Computed values

r2SCANh gives Ca3Sn2O7 [Cmc21] a unit cell volume (Z = 4) of 620.6 Å³ and a volume per atom of 12.93 Å³.
DFT-PBEsol predicts that Au3LiNaKP2 [R3m] has a unit cell volume (hexagonal axes) of 520.2 Å³, a number of atoms in the cell of 24 and a volume per atom of 21.67 Å³.
DFT-HSE06 predicts that L10 PtV has a cell volume of 27.65 Å³, a number of atoms in the cell of 2 and a volume per atom of 13.82 Å³.
DFT-PBEsol predicts that Zr2TaN3 [I4/mmm] has a unit cell volume (12 atoms) of 135.9 Å³.
r2SCAN+rVV10 gives U2Ni5O12 [R-3] a unit cell volume (hexagonal axes, Z = 3) of 617.9 Å³.
PET-OMat-S (machine-learned potential) gives ordered SrSe0.25Te0.75 [Cmmm] a cell volume (16 atoms) of 581.0 Å³.
DFT-r2SCAN gives Pd3AuY2 [P4mm] a volume of the unit cell (6 atoms) of 117.2 Å³.
DFT-r2SCAN predicts that Ti3HfN2 [Amm2] has a volume of the unit cell of 156.6 Å³ and a number of formula units Z of 2.